Crystal  Space group  Method  Remark  Result
PbIn2Se2Te2  #119  vdW-DF-cx  -  unit cell volume (Z = 2) 432.9 Å³; volume per atom 30.92 Å³
spinel AgIn5S8  -  GGA-PBE  -  unit cell volume (Z = 4) 1352 Å³; volume per atom 24.15 Å³
LuCuO2  #194  HSE06  -  unit cell volume (Z = 2) 117.4 Å³; volume per atom 14.67 Å³
BaSrAg2PSb  #44  r²SCAN  -  unit cell volume (24 atoms) 663.5 Å³
LiLa2RuAs  #160  r²SCAN  -  unit cell volume (hexagonal axes) 360.6 Å³; number of atoms in the cell 15
Mo4V2C3  #157  SevenNet-l3i5 (machine-learned potential)  -  unit cell volume (9 atoms) 109.3 Å³
Ba2Ag4Sn3As  #115  r²SCAN  -  unit cell volume (Z = 1) 261.6 Å³; volume per atom 26.16 Å³
BaSr2UN4  #42  r²SCAN  -  unit cell volume (32 atoms) 597.1 Å³
CsOH (caesium hydroxide)  #36  r²SCAN  -  unit cell volume (Z = 4) 222.6 Å³
CaCu8Zn4  #139  r²SCAN  -  unit cell volume (26 atoms) 355.2 Å³
Bi2Sb2Se3Te3  #8  PET-OMAD-S+D3(BJ) (machine-learned potential)  -  unit cell volume 569.4 Å³; number of formula units Z 2
Zr2Ni2Ag  P4/mbm  GGA-PBEsol  -  unit cell volume 160.7 Å³; number of formula units Z 2
Ta4Pt4Si3Ge  #8  r²SCAN  -  unit cell volume (24 atoms) 374.5 Å³; volume per atom 15.61 Å³
LaPtAlSi2  #107  HSE06  -  unit cell volume (Z = 2) 189.1 Å³; volume per atom 18.91 Å³
CaLaCuSSe2  #63  GGA-PBEsol  -  unit cell volume (Z = 4) 551.2 Å³; volume per atom 22.97 Å³
InGaB2Sb4  #38  PET-MAD-S 1.6 (machine-learned potential)  -  unit cell volume 389.8 Å³; number of formula units Z 2
monoclinic GaAlO3  C2/m  PET-OMAD-S (machine-learned potential)  -  unit cell volume (20 atoms) 198.0 Å³
ordered Mg0.25Cd0.75O  #65  r²SCAN  -  unit cell volume 196.8 Å³; number of atoms in the cell 16
MnFe2Co  #225  r²SCAN  -  unit cell volume (Z = 4) 193.1 Å³; volume per atom 12.07 Å³
BaTeCl  #12  SevenNet-l3i5 (machine-learned potential)  doubtful: it relaxed to a cell whose proportions differ from the given one's by over 8%  unit cell volume (Z = 4) 443.9 Å³; volume per atom 36.99 Å³
Ga5Te6  #12  LDA  -  unit cell volume 553.1 Å³; number of atoms in the cell 22; volume per atom 25.14 Å³
Li2ZnSiS2Te2  C2  SOGGA  -  unit cell volume 360.2 Å³; number of atoms in the cell 16
SrPdNiSb2  #129  GGA-PBEsol  -  unit cell volume 216.6 Å³; number of formula units Z 2
Y3Ir2Ge3  Cmcm  r²SCAN  -  unit cell volume 643.8 Å³; number of formula units Z 4